[r²SCAN] rhombohedral SrCuZnAl in No. 160: unscreened free-electron (Drude) plasma energy = 5.29 eV, lowest of the three principal unscreened plasma energies = 3.23 eV, energy of the lowest-lying plasmon = 11.18 eV, plasmonic FOM (−Re ε/Im ε) at 633 nm = 0.69, solar absorptivity of the opaque material = 38 %, T_vis of a 10 nm film = 42 %
[r²SCAN shifted to the HSE06 gap] BiGaIr2S6 in P21/m: theoretical E_onset − E_g = 0.36 eV, direct-transition absorption onset at α = 10 × 10⁴ cm⁻¹ = 2.38 eV, coefficient of direct absorption for 589 nm light = 2.5 per μm, limiting efficiency of a 0.5-micrometre-thick solar cell based on the direct absorption spectrum = 17.7 %
[AM05] hexagonal LaPd3Au2 in No. 191: atomic volume = 18.9 Å³ per atom
[r²SCAN] La2Sn5 in Cmmm (remark: metallic, and in good metals electrons carry most of the heat): bulk modulus divided by modulus of rigidity = 1.72, longitudinal sound velocity = 3.68 km s⁻¹, sound velocity v_T (shear mode) = 2.11 km s⁻¹, mean sound velocity v_m = 2.34 km s⁻¹, Debye temp. = 228 K, amorphous limit of the lattice thermal conductivity = 0.47 W/m-K